DFT results

compound & symmetry & system & theory & remark & result \\
\hline
elpasolite Cs2LiYCl6 & Fm-3m & - & r²SCAN+rVV10 and r²SCAN & - & Fröhlich polaron constant α of conduction electrons 6.11; Fröhlich electron-phonon coupling parameter for holes 7.46; effective longitudinal optical phonon frequency 29 meV \\
tetragonal AgInS2 & - & Ag self-interstitial & r²SCAN with HSE06 band edges & - & E(+/0) - E_VBM 1.44 eV; donor ionization energy (+/0) 0.02 eV \\
Cs2HfTe3O12 & R-3m, rhombohedral & - & r²SCAN & - & net magnetization 0.00 μB/atom \\
Ti3Ta2Nb2 & C2/m, monoclinic & - & r²SCAN & - & elastic stiffness constant C11 187 GPa; elastic stiffness constant C12 134 GPa; elastic stiffness constant C13 120 GPa; elastic stiffness constant C22 190 GPa; elastic stiffness constant C23 124 GPa; elastic stiffness constant C33 204 GPa \\
Ba2Nb2O7 & Cmc21, orthorhombic & O-site C, Wyckoff position 4a (0, 0.4, 0.28) & HSE06 & further charges may be stable & E(4+/3+) - E_VBM 1.90 eV; E_CBM - E(4+/3+) 2.36 eV; E(3+/2+) - E_VBM 2.48 eV; E_CBM - E(3+/2+) 1.77 eV; E(2+/2-) - E_VBM 2.81 eV; E_CBM - E(2+/2-) 1.44 eV \\
SiO2(amorphous)/HfO2(largely crystalline) with a layer of 75% Al–25% Te mixed oxide & - & - & r²SCAN & a learned potential made the glass & Vth change -0.056 V; added stack thickness Δt 2.393 Å; formation energy E_f per cation (crystalline oxide reference) 0.230 eV \\
K2SrO2 & P-3m1, trigonal & - & WC & doubtful: the gap is so narrow that the bands may be inverted & electron effective mass 0.23 m0 \\
Pd4Cu5Al & P-1, triclinic & - & r²SCAN & - & shear modulus of elasticity 54.5 GPa; modulus of elasticity 148 GPa; negative ratio of transverse to axial strain 0.36; mass density 9.80 g cm⁻³; bulk modulus under hydrostatic loading 171 GPa; elastic anisotropy index Aᵁ 3.1 \\
ordered GeTe0.875Se0.125 & R3m, rhombohedral & at T = 300 K & r²SCAN+rVV10 & - & κL 2.4 W/m·K; kL (no isotope scattering) 2.5 W/m·K; polycrystalline lattice thermal conductivity (100 nm grain size) 2.0 W/m·K; phonon thermal diffusivity 1.6 mm²/s; constant-volume volumetric heat capacity ρc_v 1.51 MJ/(m³ K); heat-capacity-weighted mean anharmonic linewidth relative to frequency (%) 1.7 \\
Mg2Ge2As3P & C2 & - & r²SCAN+rVV10 & - & bulk elastic modulus 64 GPa \\
NiPd3Ag & C2/c, monoclinic & - & BLYP & - & near-Fermi-level density of states (DOS, window half-width ≈ 0.4 eV) 1.289 states/eV per atom; spin polarization ratio near the Fermi energy -41.87 %; maximum local spin moment 0.814 μ_B \\
NiSO4 & Cmcm, orthorhombic & at T = 600 K & r²SCAN+U & - & 50% thermal conductivity accumulation frequency 102 1/cm; 90% thermal conductivity accumulation frequency 253 1/cm \\